- La<sub>3</sub>Y<sub>2</sub>Mg<sub>3</sub> [Immm]: DFT (r2SCAN) ħω_p 2.47 eV, Fermi velocity v<sub>F</sub> (rms) 2.53 ×10⁵ m/s, figure of merit ρ<sub>0λ</sub> 22.1 ×10⁻¹⁶ Ω m², ħω_p,min 1.87 eV, ω<sub>p</sub>,max 2.86 eV, best-axis ρλ 16.2 ×10⁻¹⁶ Ω m²
- La<sub>2</sub>PdIn [P4/mmm]: DFT (r2SCAN) ħω_p 3.87 eV, Fermi velocity v<sub>F</sub> (rms) 4.43 ×10⁵ m/s, figure of merit ρ<sub>0λ</sub> 16.2 ×10⁻¹⁶ Ω m², ħω_p,min 3.41 eV, ω<sub>p</sub>,max 4.08 eV, best-axis ρλ 14.1 ×10⁻¹⁶ Ω m²
- CuPtTaO<sub>6</sub> [P4<sub>2</sub>nm]: r2SCAN+U ħω_p 1.66 eV, Fermi velocity v<sub>F</sub> (rms) 2.13 ×10⁵ m/s, figure of merit ρ<sub>0λ</sub> 40.3 ×10⁻¹⁶ Ω m², ħω_p,min 0.30 eV, ω<sub>p</sub>,max 2.02 eV, best-axis ρλ 27.3 ×10⁻¹⁶ Ω m²
- PtZnSn [F-43m]: DFT (r2SCAN) ħω_p 8.15 eV, Fermi velocity v<sub>F</sub> (rms) 11.7 ×10⁵ m/s, figure of merit ρ<sub>0λ</sub> 8.80 ×10⁻¹⁶ Ω m²
- iron germanide (FeGe) [Pnma]: DFT (r2SCAN) ħω_p 4.07 eV, Fermi velocity v<sub>F</sub> (rms) 5.35 ×10⁵ m/s, figure of merit ρ<sub>0λ</sub> 19.3 ×10⁻¹⁶ Ω m², ħω_p,min 3.44 eV, ω<sub>p</sub>,max 4.74 eV, best-axis ρλ 14.8 ×10⁻¹⁶ Ω m²
- Mo<sub>3</sub>As<sub>7</sub> [Im-3m]: DFT (r2SCAN) ħω_p 1.91 eV, Fermi velocity v<sub>F</sub> (rms) 2.25 ×10⁵ m/s, figure of merit ρ<sub>0λ</sub> 33.4 ×10⁻¹⁶ Ω m²
- Ag<sub>5</sub>Bi<sub>2</sub>Br<sub>12</sub> [P-1]: r2SCAN+rVV10 ħω_p 1.01 eV, Fermi velocity v<sub>F</sub> (rms) 2.14 ×10⁵ m/s, figure of merit ρ<sub>0λ</sub> 115 ×10⁻¹⁶ Ω m², ħω_p,min 0.10 eV, ω<sub>p</sub>,max 1.51 eV, best-axis ρλ 59.2 ×10⁻¹⁶ Ω m²
- Ni<sub>2</sub>RhSe<sub>2</sub> [P-1]: DFT (r2SCAN) ħω_p 2.96 eV, Fermi velocity v<sub>F</sub> (rms) 3.20 ×10⁵ m/s, figure of merit ρ<sub>0λ</sub> 19.6 ×10⁻¹⁶ Ω m², ħω_p,min 2.58 eV, ω<sub>p</sub>,max 3.27 eV, best-axis ρλ 16.6 ×10⁻¹⁶ Ω m²
- Mo<sub>2</sub>Ga<sub>4</sub>Al<sub>3</sub> [C2/m]: DFT (r2SCAN) ħω_p 3.22 eV, Fermi velocity v<sub>F</sub> (rms) 3.98 ×10⁵ m/s, figure of merit ρ<sub>0λ</sub> 20.2 ×10⁻¹⁶ Ω m², ħω_p,min 2.69 eV, ω<sub>p</sub>,max 3.97 eV, best-axis ρλ 13.5 ×10⁻¹⁶ Ω m²
- PtIrTe<sub>4</sub> [P2/m]: r2SCAN+rVV10 ħω_p 4.10 eV, Fermi velocity v<sub>F</sub> (rms) 8.13 ×10⁵ m/s, figure of merit ρ<sub>0λ</sub> 25.5 ×10⁻¹⁶ Ω m², ħω_p,min 3.29 eV, ω<sub>p</sub>,max 4.50 eV, best-axis ρλ 21.2 ×10⁻¹⁶ Ω m²
- La<sub>2</sub>AgAu<sub>4</sub>Ga<sub>3</sub> [P-4m2]: DFT (r2SCAN) ħω_p 4.14 eV, Fermi velocity v<sub>F</sub> (rms) 5.27 ×10⁵ m/s, figure of merit ρ<sub>0λ</sub> 16.9 ×10⁻¹⁶ Ω m², ħω_p,min 3.06 eV, ω<sub>p</sub>,max 4.58 eV, best-axis ρλ 13.8 ×10⁻¹⁶ Ω m²
- cobalt diphosphide (CoP<sub>2</sub>) [Pnnm]: DFT (r2SCAN) ħω_p 3.35 eV, Fermi velocity v<sub>F</sub> (rms) 4.44 ×10⁵ m/s, figure of merit ρ<sub>0λ</sub> 19.8 ×10⁻¹⁶ Ω m², ħω_p,min 2.38 eV, ω<sub>p</sub>,max 4.56 eV, best-axis ρλ 10.6 ×10⁻¹⁶ Ω m²
- NbMoPt6 [Pmm2]: DFT (r2SCAN) ħω_p 3.31 eV, Fermi velocity v<sub>F</sub> (rms) 3.43 ×10⁵ m/s, figure of merit ρ<sub>0λ</sub> 17.2 ×10⁻¹⁶ Ω m², ħω_p,min 1.98 eV, ω<sub>p</sub>,max 4.40 eV, best-axis ρλ 10.1 ×10⁻¹⁶ Ω m²
- Ca3Pt7Ga2 [R-3m]: DFT (r2SCAN) ħω_p 2.97 eV, Fermi velocity v<sub>F</sub> (rms) 4.22 ×10⁵ m/s, figure of merit ρ<sub>0λ</sub> 25.1 ×10⁻¹⁶ Ω m², ħω_p,min 2.75 eV, ω<sub>p</sub>,max 3.37 eV, best-axis ρλ 19.6 ×10⁻¹⁶ Ω m²
- Y<sub>5</sub>Ni<sub>2</sub>Te<sub>2</sub> [Cmcm]: r2SCAN+rVV10 ħω_p 1.68 eV, Fermi velocity v<sub>F</sub> (rms) 1.90 ×10⁵ m/s, figure of merit ρ<sub>0λ</sub> 35.9 ×10⁻¹⁶ Ω m², ħω_p,min 1.35 eV, ω<sub>p</sub>,max 2.11 eV, best-axis ρλ 23.8 ×10⁻¹⁶ Ω m²
- Y3Ru2Tl [P4/mmm]: DFT (r2SCAN) ħω_p 5.20 eV, Fermi velocity v<sub>F</sub> (rms) 6.79 ×10⁵ m/s, figure of merit ρ<sub>0λ</sub> 12.9 ×10⁻¹⁶ Ω m², ħω_p,min 5.13 eV, ω<sub>p</sub>,max 5.32 eV, best-axis ρλ 12.6 ×10⁻¹⁶ Ω m²